DFT results

crystal & space group & system & theory & remark & result \\
\hline
orthorhombic BaMgO$_2$ (010) & Pnma & film thickness 6.9 Å & LDA & doubtful: the cells may differ in a second way, such as a distortion that only some of them made, so their differences needn't come from the stated change & surface electron affinity χ 1.89 eV \\
orthorhombic yttrium molybdate (011) & Pbcn & terminated by 2 O (out of 3 O) over Mo (out of MoO), O (out of MoO), O, O, O, O, O (out of 3 O), O, Y$_2$Mo$_2$, 6 O, Y$_2$Mo$_2$, O, 3 O, O, O, O, O, MoO, MoO, O, O, O, O, 3 O and O, from the bulk band edges & r2SCAN & - & surface electron affinity χ 4.11 eV \\
As4S3Te3 & - & sheet, -3% biaxial strain in its plane & HSE06@PBE & doubtful & electron affinity χ 4.77 eV \\
rhombohedral SrCaSeS (10$\bar{1}$7) & R3m & terminated by a half layer of Se over Ca, from the bulk band edges & HSE06 & - & surface electron affinity χ 2.49 eV \\
Ba3Ir(CN)3 & P63/m & (0001) surface, ending in Ba3Ir(CN)3 over Ba3Ir(CN)3, from the bulk band edges & r2SCAN & - & surface electron affinity χ 1.56 eV \\
rhombohedral MgHgSeS (11$\bar{2}$0) & R3m & terminated by MgHgSeS over MgHgSeS, from the bulk band edges & HSE06 & - & surface electron affinity χ 4.50 eV \\
cubic perovskite rubidium manganese trichloride (211) & - & terminated by a half layer of Cl over RbMnCl, from the bulk band edges & r2SCAN+U & - & surface electron affinity χ 2.96 eV \\
tetragonal Zn$_5$SSe$_2$Te$_2$ (100) & I$\bar{4}$m2 & film thickness 4.1 Å & PBEsol & - & surface electron affinity χ 3.40 eV \\
hexagonal AlB$_2$N$_3$ & P6$_3$/mcm & free-standing 2D crystal, number of layers: 5 & rVV10 & - & surface electron affinity χ 2.34 eV \\
trigonal Ba$_2$H$_3$I (10$\bar{1}$0) & P$\bar{3}$m1 & terminated by a half layer of HI over BaH, from the bulk band edges & HSE06 & - & surface electron affinity χ 1.78 eV \\
Cu2SO4 & Fddd & (111) surface, ending in Cu over O, from the bulk band edges & HSE06 & - & surface electron affinity χ 3.03 eV \\
trigonal GaAl$_2$BP$_4$ (11$\bar{2}$0) & P3m1 & film thickness 5.5 Å & HSE06 & - & surface electron affinity χ 4.56 eV \\
rhombohedral Ba$_3$ZnO$_4$ (0001) & R$\bar{3}$c & terminated by a half layer of O over Ba$_3$ZnO$_3$, from the bulk band edges & HSE06 & - & surface electron affinity χ 0.14 eV \\
monoclinic BaBiO3 & C2/m & (111) surface, ending in O over O and O, from the bulk band edges & r2SCAN & - & surface electron affinity χ 4.46 eV \\
Ge$_4$Se$_3$Te & - & free-standing 2D crystal & HSEsol & - & electron affinity χ 3.30 eV \\
triclinic C$_{10}$H$_{18}$Cu$_2$N$_4$O$_{10}$ (01$\bar{1}$) & P$\bar{1}$ & terminated by H over H, a half layer of H and N, from the bulk band edges & HSE06 & - & surface electron affinity χ 2.28 eV \\
ZrSe$_2$ (zirconium diselenide) & - & free-standing 2D crystal & r2SCAN & - & electron affinity χ 5.12 eV \\
trigonal Mg$_2$MnI$_6$ & P$\bar{3}$1m & free-standing 2D crystal, number of layers: 2 & HISS & - & surface electron affinity χ 2.63 eV \\
BaCaZnP2 & Cmc21 & (010) surface, ending in Ba over P, from the bulk band edges & r2SCAN+rVV10 & - & surface electron affinity χ 1.62 eV \\
triclinic Ti$_2$Se$_9$ (10$\bar{1}$) & P$\bar{1}$ & terminated by Se over Se and Se, from the bulk band edges & HSE06 & - & surface electron affinity χ 4.23 eV \\
orthorhombic EuDyCuS$_3$ (100) & Pnma & terminated by S over Dy and S, from the bulk band edges & r2SCAN & 4f levels left out & surface electron affinity χ 3.82 eV \\
Rb2LiLa(BO3)2 & P21/c & (001) surface, ending in BO over Rb, from the bulk band edges & r2SCAN & - & surface electron affinity χ -0.05 eV \\
triclinic C$_{16}$H$_{12}$NiO$_{12}$ (011) & P$\bar{1}$ & terminated by O over H and CH, from the bulk band edges & r2SCAN+rVV10 & - & surface electron affinity χ 4.76 eV \\
rhombohedral Ba$_2$AuO$_2$I (11$\bar{2}$0) & R$\bar{3}$m & film thickness 10.8 Å & revTPSS & - & surface electron affinity χ 1.73 eV \\